Calculated properties

gamma TiAl by PBE -> cell volume 32.45 Å³, number of atoms in the cell 2, volume per atom 16.22 Å³
Mg4La2PdPt (Amm2) by HSE06 -> cell volume (16 atoms) 378.5 Å³
Cs4Mg2Pb2As3P (Fmm2) by PBEsol -> cell volume 1596 Å³, number of formula units Z 4
LuSe₃ (P4/nmm, no. 129) by r2SCAN+rVV10 -> cell volume 182.6 Å³, number of atoms in the cell 8
Rb (I4/mmm, no. 139) by r2SCAN -> cell volume 189.5 Å³, number of atoms in the cell 2, volume per atom 94.77 Å³
γ-Si₃N₄ by r2SCAN -> cell volume (56 atoms) 462.0 Å³, volume per atom 8.250 Å³
RbK₂P (Fm3̄m, no. 225) by r2SCAN+D3(BJ) -> cell volume (Z = 4) 488.5 Å³, volume per atom 30.53 Å³
Fe2Pt4SeS3 (Cm) by r2SCAN+rVV10 -> cell volume 298.0 Å³, number of formula units Z 2
BiSb2Te3 (P-3m1) by r2SCAN+D3(BJ) -> cell volume 395.2 Å³, number of formula units Z 2, volume per atom 32.94 Å³
Sr7CaP4 (R3m) by optB88-vdW -> cell volume (hexagonal axes, 36 atoms) 1449 Å³
Fe3Ge (Pm-3m) by PBEsol -> cell volume (Z = 1) 46.55 Å³
Au (Cmcm) by PET-OMAD-S (machine-learned potential) (remark: doubtful) -> cell volume 67.83 Å³, number of atoms in the cell 4
CaTl₂Sn (P4/mmm, no. 123) by PET-OMAD-S (machine-learned potential) -> cell volume (4 atoms) 106.1 Å³
Hf2SnSiO8 (Immm) by SevenNet-0+D3(BJ) (machine-learned potential) -> cell volume 270.8 Å³, number of formula units Z 2
WN₂ (Cm, no. 8) by r2SCAN -> cell volume (Z = 6) 211.9 Å³
BaGa2SiTe6 (I222) by r2SCAN+rVV10 -> cell volume 1403 Å³, number of atoms in the cell 40